Within r2SCAN meta-GGA, monoclinic AgCrZrS4 in #10 is found to have a magnetization M of 0.00 μB/atom.
monoclinic Ag3FeV2O8 in #15 was studied in r²SCAN+U, where its magnetization M equals 0.00 μB/atom.
monoclinic Sr9Cu2Zn4O14 in #12 was studied in r2SCAN meta-GGA, where its magnetization M equals 0.00 μB/atom.
Within r2SCAN meta-GGA, hexagonal IrCu2Ag in #187 (remark: the magnetic order is undecided) is found to have a magnetization M of 0.12 μB/atom.
tetragonal KAl2SbO6 in #139 was studied in r2SCAN meta-GGA, where its magnetization M equals 0.00 μB/atom.
Within optB86b-vdW, trigonal LiB2C2 in #164 is found to have a magnetization M of 0.00 μB/atom.
Within HSE06 hybrid DFT, body-centered cubic niobium is found to have a magnetization M of 0.00 μB/atom.
tetragonal Sc3C4 in #128 was studied in r2SCAN meta-GGA, where its magnetization M equals 0.00 μB/atom.
monoclinic Ti5Bi2 in #12 was studied in r2SCAN meta-GGA, where its magnetization M equals 0.00 μB/atom.
monoclinic barium bismuthate in #6 was studied in r2SCAN meta-GGA, where its magnetization M equals 0.00 μB/atom.
Within r2SCAN meta-GGA, Ag2NiCr3Se8 in R-3m is found to have a magnetization M of 0.60 μB/atom.
triclinic Mn2MoSe4 in #1 was studied in r2SCAN meta-GGA, where its magnetization M equals 0.00 μB/atom.
Within r2SCAN meta-GGA, triclinic Ca23CeW7PoO48 in #2 is found to have a magnetization M of 0.00 μB/atom.
Within r²SCAN+U, cubic La2U2O7 in #227 is found to have a magnetization M of 0.36 μB/atom.
tetragonal thallium indium ditelluride was studied in r²SCAN+rVV10, where its magnetization M equals 0.00 μB/atom.
cubic MnFeNiAl in #216 was studied in r2SCAN meta-GGA, where its magnetization M equals 0.92 μB/atom.
Within r2SCAN meta-GGA, V5WAl2 in Pbam is found to have a magnetization M of 0.09 μB/atom.
Ni8FeS8 in Fm-3m was studied in r2SCAN meta-GGA, where its magnetization M equals 0.00 μB/atom.
Ni3Si in Pm-3m was studied in AM05, where its magnetization M equals 0.00 μB/atom.
cubic LiBeSb in #216 was studied in r2SCAN meta-GGA, where its magnetization M equals 0.00 μB/atom.
Within r2SCAN meta-GGA, hexagonal molybdenum monoboride in #187 is found to have a magnetization M of 0.00 μB/atom.
monoclinic K2Cu2PaSe4 in #12 was studied in r²SCAN+rVV10, where its magnetization M equals 0.00 μB/atom.
Within r2SCAN meta-GGA, rhombohedral thallium bismuth telluride in #166 is found to have a magnetization M of 0.00 μB/atom.
Within r2SCAN meta-GGA, tetragonal WFe3Co8Ga4 in #123 is found to have a magnetization M of 1.13 μB/atom.
Within r²SCAN+U+rVV10, monoclinic VCl2F2 in #13 is found to have a magnetization M of 0.20 μB/atom.
Within r²SCAN+U, monoclinic Fr2Cu3CoF12 in #12 is found to have a magnetization M of 0.11 μB/atom.
BaLaW2ON5 in Cm was studied in r2SCAN meta-GGA, where its magnetization M equals 0.00 μB/atom.
Ta5C3 in C2/m was studied in r2SCAN meta-GGA, where its magnetization M equals 0.00 μB/atom.
Within r2SCAN meta-GGA, hexagonal Sc6GeTe5 in #189 is found to have a magnetization M of 0.00 μB/atom.
ilmenite-type NiMnO3 in R-3 was studied in r²SCAN+U, where its magnetization M equals 0.20 μB/atom. Experiment gives it a saturation moment per atom of 0.14 μB (ilmenite, approximate, per formula unit).
Within r2SCAN meta-GGA, monoclinic RhPtCu2 in #12 is found to have a magnetization M of 0.00 μB/atom.
tetragonal Gd2ReO5 in #85 was studied in r2SCAN meta-GGA, where its magnetization M equals 0.00 μB/atom.